Calculated properties

WMo2Se6 (space group P-6m2) by r2SCAN+rVV10 => nearest neighbours (Mo–Se) 2.53 Å, nearest neighbours (W–Se) 2.53 Å
rhombohedral CuAu<sub>2</sub>Zn<sub>4</sub> (space group R-3m) by r²SCAN => states at the Fermi level per eV per atom of its element (Cu 3d) 0.084, states at the Fermi level per eV per atom of its element (Au 5d) 0.056, states at the Fermi level per eV per atom of its element (Zn 3d) 0.006
tetragonal CaAu<sub>2</sub>O<sub>4</sub> (space group I4<sub>1</sub>/a) by Slack's formula on r2SCAN's elastic constants => lattice thermal conductivity at 300 K by Slack's formula 3.76 W/(m K)
tetragonal Sc<sub>2</sub>TiRh<sub>5</sub>B<sub>2</sub> (space group P4/mbm) by LDA => density of states within about 0.4 eV of the Fermi level 0.316 states/eV per atom
orthorhombic GaAl<sub>3</sub>Sb<sub>3</sub>As (space group Pmm2) by PET-MAD-S 1.6 (machine-learned potential) => lowest optical phonon at the zone centre (negative if imaginary) 59.93 cm⁻¹
sapphire (Al<sub>2</sub>O<sub>3</sub>), complex formed by N on the O site and Cl on the O site by PBE0 => binding energy (positive if they attract) (Cl_O(+1) + N_O(+1) → Cl_O–N_O(+2)) 0.14 eV, binding energy (positive if they attract) (Cl_O(+1) + N_O(0) → Cl_O–N_O(+1)) 0.30 eV, binding energy (positive if they attract) (Cl_O(+1) + N_O(-1) → Cl_O–N_O(0)) 0.60 eV
trigonal ZnS (space group P3m1) by r2SCAN+D3(BJ) => mean electronic relative permittivity 5.408, long-wavelength refractive index (mean over directions) 2.325, birefringence (extraordinary less ordinary index) 0.011; vs measured: ZnS (ZnS type): electronic permittivity = 5.07; ZnS (phase not stated): refractive index = 2.36 (optical region); ZnS (wurtzite, P63mc): size of the birefringence = 0.004 (single crystal, at 1400 nm)
cubic Sc<sub>3</sub>TaRu<sub>4</sub> (space group Im-3m) by r²SCAN => magnetic moment 0.00 μB per atom
monoclinic Sn<sub>2</sub>P<sub>2</sub>S<sub>6</sub> (space group P2<sub>1</sub>/c), (001)-oriented surface, terminated by S over Sn, from the bulk band edges by HSE => surface electron affinity 3.77 eV
ScBiS3 (space group P-1), P-1 order with 75% unlike pairs by MVS => theoretical band gap 1.90 eV
orthorhombic RbLaTeBr<sub>2</sub> (space group Cmcm) by r2SCAN+rVV10 shifted to the HSE06 gap => refractive index at 589 nm (along a) 2.33, refractive index at 589 nm (along b) 2.03, refractive index at 589 nm (along c) 2.30
MgZrN2 (space group P3m1) by HSE => formation energy -1.39 eV per atom
rhombohedral Mg<sub>2</sub>Zr<sub>2</sub>Pt<sub>3</sub> (space group R3m) by r²SCAN => formation energy -0.96 eV per atom
monoclinic CaY<sub>2</sub>Pd<sub>4</sub>Ga<sub>2</sub> (space group C2/m) by r²SCAN => mean Bader charge (Ca) 1.43 e, mean Bader charge (Y) 1.68 e, mean Bader charge (Pd) -1.16 e, mean Bader charge (Ga) -0.08 e
cubic Sr<sub>2</sub>RuH<sub>6</sub> (space group Fm-3m) by r²SCAN => electrons per atom (filled shells, Ru 4d) 7.7, band centre from the valence band top (filled shells, Ru 4d) -0.89 eV, electrons per atom (filled shells, H 1s) 1.4, band centre from the valence band top (filled shells, H 1s) -2.80 eV
hexagonal La<sub>3</sub>Co<sub>13</sub>B<sub>2</sub> (space group P6/mmm) by r²SCAN => states at the Fermi level per eV per atom of its element (La 5d) 0.38, states at the Fermi level per eV per atom of its element (La 4f) 0.10, states at the Fermi level per eV per atom of its element (Co 3d) 1.03, states at the Fermi level per eV per atom of its element (B 2p) 0.23
NbAgGa2 (space group P4/mmm) by r²SCAN => resistivity times mean free path along worst axis 18.6 ×10⁻¹⁶ Ω m²
monoclinic BaLaBS<sub>4</sub> (space group P2<sub>1</sub>/m), (110)-oriented surface, terminated by B over half a plane of S and S by r²SCAN => tensile surface stress averaged over directions 0.6 N/m
rock-salt HfN (space group Fm-3m) by revPBE+D3 => formation energy -1.79 eV per atom; vs measured: formation enthalpy = -88.24 kcal/mol (cubic)
monoclinic CaAl<sub>2</sub>SiO<sub>6</sub> (space group Cc), Si vacancy by r2SCAN with HSE06 band edges (remark: further charges may be stable) => transition level above valence band (+2/+1) 0.59 eV, transition level below conduction band (+2/+1) 6.05 eV, transition level above valence band (+1/0) 1.78 eV, transition level below conduction band (+1/0) 4.86 eV, transition level above valence band (0/-1) 2.24 eV, transition level below conduction band (0/-1) 4.40 eV
monoclinic Co<sub>4</sub>Ni<sub>8</sub>Pt (space group C2/m) by r²SCAN => shear modulus 87.7 GPa, Young's modulus 232 GPa, Poisson ratio 0.32, density 10.4 g/cm³, hydrostatic bulk modulus 217 GPa, universal anisotropy index 2.1
monoclinic HfSi<sub>3</sub>O<sub>8</sub> (space group C2/m) by GGA-PBEsol => lowest optical phonon at the zone centre (negative if imaginary) 22.80 cm⁻¹
tetragonal W<sub>2</sub>Co (space group I4/mcm) by r²SCAN => mean Bader charge (W) 0.40 e, mean Bader charge (Co) -0.81 e
trigonal Ti<sub>4</sub>CSb<sub>2</sub>N (space group P-3m1) by r²SCAN => elastic constant (C11) 219 GPa, elastic constant (C12) 152 GPa, elastic constant (C13) 93.5 GPa, elastic constant (C33) 260 GPa, elastic constant (C44) 99.8 GPa, elastic constant (C14) 0.1 GPa